formula  symmetry  theory  result
Sc2AlN3  P-3m1  LDA  unit cell volume 59.70 Å³; number of formula units Z 1
Hg2Cd2Se2TeS  P1  r2SCAN+D3(BJ)  unit cell volume 233.7 Å³; number of formula units Z 1
NiAu  R-3m  AM05  unit cell volume (hexagonal axes, 6 atoms) 83.27 Å³
TaNb2W5  Cmcm  PET-OMat-S (machine-learned potential)  unit cell volume (32 atoms) 539.1 Å³
BaPtH2  P4/mmm  r2SCAN  unit cell volume (4 atoms) 61.28 Å³
Sr2Sc2O5  C2/m  PBEsol  unit cell volume (Z = 2) 260.6 Å³
BeSO4  I-4  SCAN  unit cell volume 138.3 Å³; number of formula units Z 2
Sc6O4N  C2  SevenNet-l3i5 (machine-learned potential)  unit cell volume (Z = 2) 274.2 Å³
CoZnSn2O6  R3  rigid-ion Morse (force field)  unit cell volume (hexagonal axes) 340.6 Å³; number of atoms in the cell 30
Sr2PbSn3Se9  C2  PBEsol  unit cell volume 918.0 Å³; number of atoms in the cell 30; volume per atom 30.60 Å³
YPdAu4  F-43m  HSE06  unit cell volume 460.0 Å³; number of formula units Z 4
B2 HfRu  -  PBEsol  unit cell volume 32.96 Å³; number of atoms in the cell 2
KCu4Sb2  R-3m  PBEsol  unit cell volume (hexagonal axes) 423.4 Å³; number of formula units Z 3
PtCoO2 delafossite  -  PBEsol  unit cell volume (hexagonal axes) 121.0 Å³; number of formula units Z 3
La5Ge3  P6_3/mcm  r2SCAN0  unit cell volume 492.3 Å³; number of formula units Z 2; volume per atom 30.77 Å³
natroxalate (Na2C2O4)  -  r2SCAN+rVV10  unit cell volume 180.6 Å³; number of formula units Z 2
Cs3TeO3F3  R3  PBEsol  unit cell volume (hexagonal axes) 638.3 Å³; number of formula units Z 3; volume per atom 21.28 Å³
NbMo4  Fmmm  r2SCAN  unit cell volume 321.1 Å³; number of atoms in the cell 20; volume per atom 16.06 Å³
VS2  P-3m1  rev-vdW-DF2  unit cell volume (Z = 1) 50.00 Å³
LaPaO4  I4_1/amd  PBEsol  unit cell volume (Z = 4) 329.0 Å³; volume per atom 13.71 Å³
SrSiAsP  I2_12_12_1  r2SCAN  unit cell volume (16 atoms) 387.7 Å³
ScAgV2O6  I-42m  PBEsol  unit cell volume 204.0 Å³; number of formula units Z 2
MgTaIrZn  F-43m  PBEsol  unit cell volume (Z = 4) 245.6 Å³
Rb2SrSn2S4  C2/m  PBEsol  unit cell volume 531.6 Å³; number of formula units Z 2